GaVO4 in Cmcm was studied in r2SCAN meta-GGA, where its unit cell volume equals 275.3 Å³, its number of atoms in the cell equals 24 and its volume per atom equals 11.47 Å³. Within HISS, Ta2ZnAl in Amm2 is found to have a unit cell volume (Z = 2) of 129.4 Å³ and a volume per atom of 16.17 Å³. eta2-CuAl was studied in r2SCAN meta-GGA, where its cell volume V equals 273.7 Å³ and its number of atoms in the cell equals 20. Within BLYP, SnHgCa2 in I4/mmm, tetragonal is found to have a conventional cell volume of 237.6 Å³ and a number of formula units Z of 2. Within r2SCAN meta-GGA, ZrS2 (zirconium disulfide) in Fd-3m, cubic is found to have a volume of the unit cell (Z = 16) of 1144 Å³. Within PET-OMat-S (machine-learned potential), NbWSi4 in P4/nmm, tetragonal is found to have a cell volume of 170.9 Å³ and a number of atoms in the cell of 12. BaZn2As2O8 in P21/c, monoclinic was studied in r²SCAN+rVV10, where its unit cell volume (52 atoms) equals 676.0 Å³. RhPdSrGe2 in I-4m2, tetragonal was studied in DFT-LDA, where its cell volume (10 atoms) equals 183.1 Å³ and its volume per atom equals 18.31 Å³. Within GGA-PBE, Lu4O11P2 in P1, triclinic is found to have a unit cell volume (Z = 1) of 202.1 Å³ and a volume per atom of 11.89 Å³. Within r²SCAN+SOC, NbSi2 (niobium disilicide) in Cmcm, orthorhombic is found to have a unit-cell volume (12 atoms) of 180.2 Å³. Within TM, PtNi3Se6 in R3 is found to have a unit cell volume (hexagonal axes, Z = 3) of 532.0 Å³. Within r²SCAN+rVV10, Bi2In2RbCs5As2 in C2/m, monoclinic is found to have a conventional cell volume of 1120 Å³ and a number of formula units Z of 2. TiPt3 in I4/mmm was studied in rev-vdW-DF2, where its cell volume V equals 121.8 Å³ and its number of formula units Z equals 2. marcasite-type ruthenium dinitride was studied in GGA-PBEsol, where its volume of the conventional unit cell equals 52.65 Å³ and its number of formula units Z equals 2. Within GGA-PBEsol, HgCdSeTe in R3m, rhombohedral is found to have a volume of the unit cell (hexagonal axes, 24 atoms) of 753.1 Å³ and a volume per atom of 31.38 Å³. GaAlNP in P1, triclinic was studied in r2SCAN meta-GGA, where its unit cell volume (12 atoms) equals 183.2 Å³.